Compound & Symmetry & Method & Re ε$_{r}$ at 633 nm wavelength & Optical dielectric constant (imaginary part, 633 nm) \\
\hline
ZrAs$_{2}$Se & P4mm & r2SCAN+rVV10 & -1.7 & 13 \\
Ca4AuBi2 & R-3m & r2SCAN+rVV10 & 9.7 & 7.8 \\